First-principles data

With r²SCAN, we obtain for CaYGa₃ in Cmcm a nearest-neighbour Ga–Ga distance of 2.42 Å, an Y–Ga nearest-neighbor distance of 3.03 Å and a Ca–Ga nearest-neighbor distance of 3.25 Å. With r²SCAN, we obtain for Ti₂Cr₃Co in R3̄m a nearest-neighbour Cr–Cr distance of 2.39 Å, a Cr–Co nearest-neighbor distance of 2.44 Å and a Ti–Co nearest-neighbor distance of 2.81 Å. With r2SCAN+U+rVV10, we obtain for CeFe2Br8 in C2/m a Fe–Br nearest-neighbor distance of 2.32 Å and a Ce–Br nearest-neighbor distance of 2.81 Å. Calculations on Ag₂CuPSe₄ in I4̄ with r²SCAN yield a P–Se nearest-neighbor distance of 2.25 Å, a Cu–Se nearest-neighbor distance of 2.39 Å and an Ag–Se nearest-neighbor distance of 2.63 Å. Calculations on C2H8Br2N4S2Se in P21/c with r2SCAN+rVV10 yield a H–N nearest-neighbor distance of 1.01 Å, a C–N nearest-neighbor distance of 1.31 Å, a C–S nearest-neighbor distance of 1.76 Å, a Se–S nearest-neighbor distance of 2.24 Å and a H–Br nearest-neighbor distance of 2.36 Å. Calculations on Li₃PaO₄ in I4/mmm with r²SCAN yield a Pa–O nearest-neighbor distance of 2.04 Å and a Li–O nearest-neighbor distance of 2.10 Å. Calculations on IrTe7Br7 in P-1 with r2SCAN+rVV10 yield a Te–Br nearest-neighbor distance of 2.54 Å, an Ir–Te nearest-neighbor distance of 2.64 Å and a nearest-neighbour Te–Te distance of 2.80 Å. With r²SCAN, we obtain for NiP in Cmc2₁ a Ni–P nearest-neighbor distance of 2.25 Å. Calculations on Cs2YGaI6 in Fm-3m with r2SCAN+rVV10 yield an Y–I nearest-neighbor distance of 3.00 Å, a Ga–I nearest-neighbor distance of 3.11 Å and a Cs–I nearest-neighbor distance of 4.32 Å. With r²SCAN, we obtain for Ni₂Rh₉Ir in P4/mmm a Ni–Rh nearest-neighbor distance of 2.63 Å, a nearest-neighbour Rh–Rh distance of 2.65 Å and a Rh–Ir nearest-neighbor distance of 2.67 Å. Calculations on Cs₂AcPu₂O₇ in I4/mmm with r2SCAN+U yield a Pu–O nearest-neighbor distance of 2.02 Å, an Ac–O nearest-neighbor distance of 2.80 Å and a Cs–O nearest-neighbor distance of 3.08 Å. With r2SCAN+rVV10, we obtain for ZnSeBr in P2/m a nearest-neighbour Se–Se distance of 2.40 Å and a Zn–Br nearest-neighbor distance of 2.44 Å.